monoclinic Cd3AsClI2 (space group No. 6) by hybrid DFT (HSE06) -> calculated band gap 1.59 eV
CuInS2 (space group Pna21) by HSE06 + spin-orbit coupling -> undoped conductivity over relaxation time (900 K) 0.0036 ×10¹⁸ per Ω m s
orthorhombic Zr3Ni2Si3 (space group No. 62) by DFT (r2SCAN) -> density 5.95 g/cm³, energy above competing phases 181 meV/atom, cohesive energy 5.82 eV/atom, states at Fermi level 0.43 per eV per atom
In2Ga2Se5Te (space group Cm), sheet, 1 layer by HSE06+D3(BJ) (remark: doubtful) -> surface ionization energy 6.16 eV
TiV2Cr (space group Immm) by DFT (r2SCAN) -> formation energy 0.05 eV per atom
orthorhombic Sc14HfZr (space group No. 38) by DFT (r2SCAN) -> magnetisation 0.23 T, spin polarisation at Fermi level -8 %
tetragonal VCrAl (space group No. 107) by DFT (r2SCAN) -> net magnetic moment 0.00 μB per atom
Zr3NbTe8 (space group R-3m) by r²SCAN+rVV10 -> mean interband ε2 from 800 to 2500 nm 13
Rb2NaHoF6 (space group I4/m), Mg on Na's site by r²SCAN with HSE06 band edges (remark: further charges may be stable) -> zero phonon line (hole capture at charge 0) 8.10 eV, relaxation energy (hole capture at charge 0) 1.68 eV, mean phonon energy (hole capture at charge 0) 32 meV, lower bound on the Huang Rhys factor (hole capture at charge 0) 51.7, classical barrier to nonradiative capture (hole capture at charge 0) 6.14 eV, emission peak if radiative (hole capture at charge 0) 6.42 eV
ullmannite-type BiIrSe, p-type transport by r²SCAN + spin-orbit coupling (remark: The undoped crystal's own electrons and holes change the coefficient by 10 μV/K or more up to 10¹⁸ per cm³ at 600 K and up to 10¹⁹ at 900 K, and the second set's often at heavier doping and lower temperature too. Those values hang on the gap, and on giving electrons and holes the same relaxation time. r2SCAN usually makes a gap too narrow. HSE06 gives these bands a gap of 1.00 eV) -> Seebeck coefficient at 900 K (doping 1e+18 per cm³) 36 μV/K, Seebeck coefficient at 900 K (doping 1e+19 per cm³) 330 μV/K, Seebeck coefficient at 900 K (doping 1e+20 per cm³) 285 μV/K, Seebeck coefficient at 900 K (doping 1e+21 per cm³) 111 μV/K
tetragonal CaYAuGa (space group No. 99) by DFT (r2SCAN) -> unscreened plasma energy of free electrons 4.21 eV, least unscreened plasma energy over polarisations 3.34 eV, lowest plasmon 11.48 eV, plasmonic quality −ε1/ε2 at 633 nm 0.56, sunlight absorbed by an opaque piece 36 %, daylight through a 10 nm film 35 %
cubic PtN2 (space group No. 205) by revTPSS (remark: doubtful: it includes the strain energy of another functional's geometry) -> formation energy 0.51 eV per atom